At the r²SCAN level, IrSrAs (space group P213) shows a total spin moment of 0.00 μB per formula unit.
According to r²SCAN, ScSi3N5 (space group Pna21) has a total magnetic moment of 0.00 μB per formula unit.
According to r2SCAN+U, NiGd2BaO5 (space group Immm) has a magnetic moment of 0.00 μB per formula unit.
According to r²SCAN, CoNiNa2O4 (space group P2/m) (remark: the magnetic order is undecided) has a magnetic moment of 1.00 μB per formula unit.
At the r²SCAN level, AlLiO2 (space group Fmm2) shows a net moment per formula unit of 0.00 μB.
At the HSE06 level, Zr12K23ClO36 (space group P1) shows a total spin moment of 0.00 μB per formula unit.
At the PBEsol level, Fe6TiGe4Si2 (space group P6/mmm) (remark: doubtful) shows a net moment of 0.00 μB/formula unit.
According to SOGGA, MnCuBaTe3 (space group P21/m) (remark: another spin order may be lower) has a magnetic moment per formula unit of 4.00 μB.
At the r2SCAN+rVV10 level, AcF3 (space group P63/mmc) shows a magnetic moment of 0.00 μB/formula unit.
According to r2SCAN+rVV10, Cu5Pt4Co3 (space group P3m1) (remark: another spin order may be lower) has a total spin moment per formula unit of 6.08 μB.
At the r²SCAN level, Sn2Al2Co2Mn2Sr (space group P4mm) shows a total magnetic moment of 1.64 μB/formula unit.
At the PBEsol level, NiCu4Rh3 (space group Cmmm) (remark: doubtful; another spin order may be lower) shows a magnetic moment per formula unit of 1.54 μB.
At the r2SCAN+U+rVV10 level, CrSrCl4 (space group I4/mcm) shows a net moment per formula unit of 0.00 μB.
According to r²SCAN, ScLi2Cs3F8 (space group P-3m1) has a M_tot of 0.00 μB per formula unit.
At the PBEsol level, PtPd4MgSe (space group P4/mmm) shows a magnetic moment of 0.00 μB per formula unit.
At the r2SCAN+D4 level, Y2PtN2 (space group I4/mmm) shows a total magnetic moment of 0.00 μB per formula unit.
At the r²SCAN level, Mn3B (space group Pnma) (remark: other calculations of this phase find no net moment) shows a net magnetisation per formula unit of 9.78 μ_B.
According to LDA, NiCo (space group Imma) (remark: another spin order may be lower) has a magnetic moment of 2.31 μB per formula unit.
According to r²SCAN, ZrY (space group Pbcm) has a magnetic moment per formula unit of 0.2 μB.
According to PBE, Cu4Mn5As4 (space group C2/m) has a net moment per formula unit of 0.00 μB.
At the r2SCAN+rVV10 level, FeBiO2S (space group P4mm) shows a total magnetic moment of 0.00 μB per formula unit.
According to r²SCAN, SnCa4As4 (space group P-43n) has a M_tot of 0.00 μB per formula unit.
At the r²SCAN level, TlKSeO3 (space group P-3) shows a magnetic moment of 0.00 μB per formula unit.
According to vdW-DF3-opt2, Pb2SnP2O8 (space group C2/c) has a magnetic moment of 0.00 μB per formula unit.
According to r2SCAN+rVV10, 1T-CrTe2 (remark: the magnetic order is undecided) has a total spin moment of 2.56 μB per formula unit.
At the PBEsol level, PrCoCuB2 (space group F222) (remark: another spin order may be lower) shows a magnetic moment of 2.43 μB per formula unit.
At the r2SCAN+U level, MoAl3O6 (space group R-3) shows a total spin moment of 0.00 μB per formula unit.
At the r²SCAN level, MnThAsN (space group P4/nmm) shows a net magnetic moment of 0.00 μB/formula unit.
According to r2SCAN+U, Nb2Mn3O10 (space group P42/mnm) has a magnetic moment of 11.00 μB/formula unit.
According to r²SCAN, WFeRu2 (space group P4/mmm) has a total spin moment of 0.00 μB/formula unit.
According to r²SCAN, TiHf2N2 (space group C2/m) has a net moment of 0.00 μB/formula unit.
At the r²SCAN level, Be4MoNb (space group F-43m) shows a magnetic moment per formula unit of 0.00 μB.